First-principles data

AuCl2Li (No. 166) by DFT-r2SCAN => cell volume (hexagonal axes) 257.4 Å³, number of atoms in the cell 12
Ir3Ti4W (No. 229) by DFT-PBEsol => cell volume (Z = 2) 235.4 Å³
C5Hf6Sn2 (No. 166) by r2SCAN+rVV10 => cell volume (hexagonal axes) 578.0 Å³, number of formula units Z 3
Dy-211 (BaCuDy2O5) by r2SCAN+U => cell volume 491.0 Å³, number of atoms in the cell 36
Ag2Cu9Ni3Pt (No. 8) by EAM (force field) => cell volume (Z = 2) 381.2 Å³
N2NbTa (No. 187) by DFT-r2SCAN => cell volume 43.28 Å³, number of atoms in the cell 4
NTa (No. 109) by DFT-r2SCAN => cell volume 86.19 Å³, number of formula units Z 4, volume per atom 10.77 Å³
L12 HfIr3 by DFT-PBEsol => cell volume 60.27 Å³, number of formula units Z 1
HfMoTe6Zr (No. 156) by rev-vdW-DF2 => cell volume 249.5 Å³, number of atoms in the cell 9
InN6ScZr4 (No. 12) by GAM => cell volume 297.4 Å³, number of atoms in the cell 24
15R-CSi by DFT-PBEsol => cell volume (hexagonal axes, Z = 15) 323.7 Å³
As13Ga11HfZn (No. 1) by r2SCAN+rVV10 => cell volume 595.4 Å³, number of formula units Z 1, volume per atom 22.90 Å³